formula & space group & functional & result \\
\hline
CaBr2 & Fm-3m, #225 & DFT-r2SCAN & conventional cell volume (Z = 4) 363.1 Å³; volume per atom 30.26 Å³ \\
HgInTe2Br & Pmn2_1, #31 & r2SCAN+rVV10 & conventional cell volume (Z = 2) 356.9 Å³; volume per atom 35.69 Å³ \\
orthorhombic SnSe & Pnma, #62 & optB86b-vdW & conventional cell volume 216.2 Å³; number of atoms in the cell 8 \\
Mo8B4H & P-42m, #111 & DFT-r2SCAN & conventional cell volume (13 atoms) 148.3 Å³ \\
MgSe & R3m, #160 & SevenNet-0 (machine-learned potential) & conventional cell volume (hexagonal axes) 648.0 Å³; number of formula units Z 12 \\
LiFeP & P4/nmm, #129 & DFT-PBE & conventional cell volume (Z = 2) 80.25 Å³; volume per atom 13.37 Å³ \\
RbNa2PO4 & I-42m, #121 & r2SCAN+rVV10 & conventional cell volume (Z = 2) 228.3 Å³; volume per atom 14.27 Å³ \\
ordered Ga0.5Al0.5BP2 & Pm, #6 & DFT (LDA) & conventional cell volume (8 atoms) 123.3 Å³; volume per atom 15.42 Å³ \\
KYS2 & R-3m & DFT-PBEsol & conventional cell volume (hexagonal axes) 300.7 Å³; number of formula units Z 3 \\
AlBNAs & P3m1, #156 & r2SCAN+rVV10 & conventional cell volume (Z = 3) 147.8 Å³ \\
NbWS4 & P2/m & GFN1-xTB (tight binding) & conventional cell volume (6 atoms) 94.11 Å³ \\
Ba4HfO6 & R-3c, #167 & DFT-PBE & conventional cell volume (hexagonal axes, Z = 6) 1223 Å³ \\
ZnSiO3 & R3c & rigid-ion Morse (force field) & conventional cell volume (hexagonal axes, 30 atoms) 265.6 Å³; volume per atom 8.852 Å³ \\
CuGa3Bi2Se2 & P-4m2, #115 & PBEsol+D3(BJ) & conventional cell volume 204.5 Å³; number of atoms in the cell 8 \\
PdAu5 & C2/m, #12 & DFT-PBEsol & conventional cell volume 198.4 Å³; number of atoms in the cell 12; volume per atom 16.53 Å³ \\
Ta2Nb4MoW5 & I4/mmm, #139 & PET-OMAD-S (machine-learned potential) & conventional cell volume 395.9 Å³; number of formula units Z 2 \\